{"formula": "Tl4Au4Se2TeS", "sg": "No. 44", "xc": "r²SCAN", "unit-cell volume [Å³]": 719.7, "number of atoms in the cell": 24}
{"formula": "CaTiO3", "sg": "No. 74", "xc": "rigid-ion Morse (force field)", "unit cell volume [Å³]": 225.6, "number of formula units Z": 4}
{"formula": "BiSbTe3", "sg": "No. 160", "xc": "r²SCAN+rVV10", "unit cell volume (hexagonal axes) [Å³]": 509.3, "number of atoms in the cell": 15}
{"formula": "Cu3SiTe", "sg": "P1", "xc": "r²SCAN+rVV10", "cell volume (Z = 12) [Å³]": 1089}
{"formula": "NaPdAs", "sg": "No. 194", "xc": "r²SCAN", "conventional cell volume (6 atoms) [Å³]": 102.5, "volume per atom [Å³]": 17.09}
{"formula": "CoPt2Ni5", "sg": "No. 139", "xc": "r²SCAN", "conventional cell volume (16 atoms) [Å³]": 191.0}
{"formula": "Ba6AgP", "sg": "P-31c", "xc": "r²SCAN", "volume of the conventional unit cell (Z = 2) [Å³]": 872.6, "volume per atom [Å³]": 54.54}
{"formula": "Pt3Li", "sg": "Pm-3m", "xc": "rVV10", "unit cell volume (Z = 1) [Å³]": 59.99}
{"formula": "Ta8Ag", "sg": "No. 139", "xc": "GGA-PBEsol", "unit-cell volume [Å³]": 316.4, "number of formula units Z": 2}
{"formula": "Ti2InS", "sg": "No. 160", "xc": "HSE", "volume of the unit cell (hexagonal axes, 12 atoms) [Å³]": 208.6}
{"formula": "In3Ga4Ge2", "sg": "P-62m", "xc": "GGA-PBEsol", "volume of the conventional unit cell [Å³]": 186.9, "number of formula units Z": 1}
{"formula": "Ti2GaGe", "sg": "No. 194", "xc": "r²SCAN", "volume of the conventional unit cell (8 atoms) [Å³]": 141.4}
{"formula": "SrCaF", "sg": "P4/nmm", "xc": "r²SCAN", "volume of the conventional unit cell (6 atoms) [Å³]": 199.6}
{"formula": "δ-NbN", "xc": "GGA-PBE", "unit-cell volume (Z = 4) [Å³]": 86.28}
{"formula": "Sr3Fe2O5", "sg": "No. 71", "xc": "PBE+U", "unit cell volume (Z = 2) [Å³]": 300.4}
{"formula": "AlVO4", "sg": "No. 216", "xc": "LDA", "unit-cell volume [Å³]": 492.2, "number of formula units Z": 4, "volume per atom [Å³]": 20.51}
{"formula": "CdHgSi2P4", "sg": "No. 82", "xc": "GGA-PBEsol", "conventional cell volume [Å³]": 334.0, "number of formula units Z": 2}
{"formula": "Li3Cu", "sg": "Pm-3m", "xc": "GGA-PBE", "volume of the unit cell (Z = 1) [Å³]": 60.54, "volume per atom [Å³]": 15.13}
{"formula": "Ag2CdGeS4", "sg": "No. 82", "xc": "r²SCAN", "cell volume (Z = 2) [Å³]": 369.0}
{"formula": "CaZnHf2N4", "sg": "No. 186", "xc": "r²SCAN", "unit cell volume (16 atoms) [Å³]": 201.4, "volume per atom [Å³]": 12.59}
{"formula": "MgLaCuAsP", "sg": "No. 8", "xc": "PET-MAD-S 1.6 (machine-learned potential)", "conventional cell volume (Z = 6) [Å³]": 644.1, "volume per atom [Å³]": 21.47}
{"formula": "KIrS2", "sg": "No. 164", "xc": "r²SCAN", "unit cell volume [Å³]": 81.34, "number of atoms in the cell": 4}
{"formula": "CuAl3Sb2Te2", "sg": "No. 115", "xc": "SOGGA", "volume of the conventional unit cell (8 atoms) [Å³]": 222.8}
{"formula": "Co5O8", "sg": "C2/m", "xc": "r²SCAN", "volume of the conventional unit cell [Å³]": 247.0, "number of formula units Z": 2}
{"formula": "Rh", "sg": "No. 229", "xc": "GGA-PBEsol", "cell volume V [Å³]": 27.89, "number of atoms in the cell": 2}
{"formula": "CdIrF6", "sg": "No. 148", "xc": "HISS", "unit cell volume (hexagonal axes, 24 atoms) [Å³]": 366.1, "volume per atom [Å³]": 15.26}
{"formula": "K2Hg2AsSb", "sg": "No. 156", "xc": "r²SCAN+D4", "unit cell volume (6 atoms) [Å³]": 189.9, "volume per atom [Å³]": 31.64}
{"formula": "Cr11WO18", "sg": "No. 143", "xc": "r²SCAN+U", "cell volume [Å³]": 297.0, "number of formula units Z": 1}
{"formula": "PtCoZnGa", "sg": "No. 216", "xc": "GGA-PBEsol", "remark": "not the ground state", "conventional cell volume (Z = 4) [Å³]": 206.4, "volume per atom [Å³]": 12.90}
{"formula": "LiPdCuAu", "sg": "No. 129", "xc": "r²SCAN", "conventional cell volume [Å³]": 109.9, "number of formula units Z": 2, "volume per atom [Å³]": 13.74}
{"formula": "YGaTe2", "sg": "R-3m", "xc": "r²SCAN", "volume of the unit cell (hexagonal axes, Z = 3) [Å³]": 377.0, "volume per atom [Å³]": 31.42}
{"formula": "BiSbSTe2", "sg": "No. 8", "xc": "LDA", "conventional cell volume (Z = 2) [Å³]": 293.4, "volume per atom [Å³]": 29.34}